Calculated properties

Ge$_{5}$Te$_{4}$Se (space group C2/m), electrons by r2SCAN + spin-orbit coupling (remark: The undoped crystal's own electrons and holes change the coefficient by 10 μV/K or more up to 10¹⁸ per cm³ at 300 K, up to 10¹⁹ at 600 K and up to 10²⁰ at 900 K, and the second set's often at heavier doping and lower temperature too. Those values, of which some even have their sign reversed, hang on the gap, and on giving electrons and holes the same relaxation time. r2SCAN usually makes a gap too narrow. HSE06 gives these bands a gap of 0.28 eV) => S (600 K, doping 1e+18 cm⁻³) 59 μV K⁻¹, S (600 K, doping 1e+19 cm⁻³) -90 μV K⁻¹, S (600 K, doping 1e+21 cm⁻³) -106 μV K⁻¹
NiP$_{2}$Se$_{6}$ (space group C2), electrons by HSE06 + spin-orbit coupling => S (600 K, doping 1e+18 cm⁻³) -322 μV K⁻¹, S (600 K, doping 1e+19 cm⁻³) -494 μV K⁻¹, S (600 K, doping 1e+20 cm⁻³) -306 μV K⁻¹, S (600 K, doping 1e+21 cm⁻³) -124 μV K⁻¹